VHf<sub>4</sub>Cr<sub>6</sub>MnO<sub>32</sub> (space group Cm) was studied in r2SCAN+rVV10, where its cell volume (Z = 2) equals 1183 Å³ and its volume per atom equals 13.44 Å³.
CdSr<sub>2</sub>Sb<sub>2</sub> (space group Cmc2<sub>1</sub>) was studied in DFT (PBEsol), where its unit cell volume (Z = 4) equals 652.1 Å³ and its volume per atom equals 32.60 Å³.
Within PET-MAD-S 1.6 (machine-learned potential), Ru2TaVO8 (space group Imm2) is found to have a volume of the unit cell (Z = 2) of 254.7 Å³.
Within SevenNet-0 (machine-learned potential), CuAl3 (space group R-3m) is found to have a unit-cell volume (hexagonal axes, 12 atoms) of 182.2 Å³.
β-AlNi was studied in DFT (PBEsol), where its cell volume (2 atoms) equals 23.57 Å³.
Within r2SCAN+rVV10, CuSnO<sub>6</sub>H<sub>6</sub> (space group P-1) is found to have a volume of the unit cell of 458.6 Å³ and a number of formula units Z of 4.
CoW<sub>5</sub> (space group Cmmm) was studied in EAM (force field), where its volume of the conventional unit cell (Z = 2) equals 185.1 Å³ and its volume per atom equals 15.42 Å³.
CsTe4Se2 (space group P1) was studied in r2SCAN+rVV10, where its cell volume V (Z = 2) equals 525.3 Å³.
Within DFT (r2SCAN), Ge<sub>3</sub>Hf<sub>3</sub>N<sub>8</sub> (space group Pm) is found to have a unit cell volume of 200.4 Å³, a number of formula units Z of 1 and a volume per atom of 14.31 Å³.
K2AuCuSe2 (space group C2/m) was studied in hybrid DFT (HSE06), where its volume of the conventional unit cell (12 atoms) equals 389.4 Å³ and its volume per atom equals 32.45 Å³.
Within hybrid DFT (HSE06), Yb<sub>2</sub>O<sub>2</sub>Se (space group P-3m1) is found to have a cell volume V of 80.43 Å³ and a number of atoms in the cell of 5.
GaPO4 (space group I-4) was studied in hybrid DFT (HSE06), where its cell volume V (Z = 2) equals 185.3 Å³ and its volume per atom equals 15.44 Å³.
Y2Co3RuSi4 (space group P-4m2) was studied in PET-OMat-S (machine-learned potential), where its unit cell volume equals 152.4 Å³ and its number of atoms in the cell equals 10.
Within PBEsol+D3(BJ), AgBaP (space group P6<sub>3</sub>/mmc) is found to have a volume of the unit cell of 144.2 Å³ and a number of formula units Z of 2.
Within DFT (r2SCAN), Ca<sub>5</sub>P<sub>3</sub>O<sub>12</sub> (space group P6<sub>3</sub>/m) is found to have a volume of the unit cell of 530.4 Å³ and a number of formula units Z of 2.
Pd<sub>2</sub>Ta<sub>5</sub>H<sub>5</sub> (space group I4mm) was studied in DFT (r2SCAN), where its cell volume equals 255.6 Å³ and its number of formula units Z equals 2.
Al2In2N2PAs (space group Cm) was studied in optPBE-vdW, where its unit cell volume (16 atoms) equals 298.5 Å³.
Ga<sub>3</sub>Ta<sub>2</sub>Zr<sub>3</sub>C (space group P6<sub>3</sub>/mcm) was studied in DFT (r2SCAN), where its unit-cell volume equals 303.1 Å³ and its number of atoms in the cell equals 18.
Within DFT-LDA, VTi<sub>5</sub>C<sub>6</sub> (space group C2/m) is found to have a conventional cell volume of 227.0 Å³ and a number of atoms in the cell of 24.
Within r2SCAN+U, NbCr<sub>2</sub>O<sub>6</sub> (space group P4<sub>2</sub>/mnm) is found to have a unit cell volume (18 atoms) of 186.8 Å³.
zinc-blende InP (space group F-43m) was studied in Vashishta (force field), where its unit cell volume equals 202.1 Å³ and its number of formula units Z equals 4.
RuIr2 (space group P63/mmc) was studied in DFT (r2SCAN), where its unit cell volume equals 83.94 Å³ and its number of formula units Z equals 2.
Al<sub>4</sub>In<sub>2</sub>P<sub>5</sub>Sb (space group P3m1) was studied in DFT (r2SCAN), where its volume of the conventional unit cell (Z = 1) equals 282.6 Å³ and its volume per atom equals 23.55 Å³.
AlZn<sub>4</sub>Ca<sub>2</sub>Si<sub>3</sub> (space group C222) was studied in PET-OMat-S (machine-learned potential), where its unit-cell volume (20 atoms) equals 370.7 Å³.